Crystal & Space group & Method & R at λ = 450 nm [%] & R at λ = 550 nm [%] & R at λ = 633 nm [%] & R at λ = 650 nm [%] \\
\hline
Pt2SnBi2 & P21/m & r2SCAN+rVV10 & 52 & 60 & 62 & 62 \\
tetragonal AgAu2In2 & P4/mbm, no. 127 & r2SCAN & 82 & 83 & 83 & 83 \\
LaPt4Zn & F-43m & r2SCAN & 58 & 52 & 52 & 51 \\
cubic HfPdAuIn & F-43m, no. 216 & r2SCAN & 40 & 46 & 49 & 52 \\